Simulation summary

## YFe4Al in F-43m
r²SCAN results
formation energy: -0.02 eV/atom

## Hf1 Zn2 Zr6 in P1̄, triclinic
r²SCAN results
elastic constant (C45): -8.1 GPa
elastic constant (C46): -3.2 GPa
elastic constant (C56): 12.1 GPa

## Al1 Cu5 Zn1 in Cmcm, orthorhombic
r²SCAN results
permittivity at 633 nm (ε1): -17
permittivity at 633 nm (ε2): 10

## Ba1 Nb2 O4 in Cmm2, orthorhombic
r²SCAN results
formation energy: -2.84 eV/atom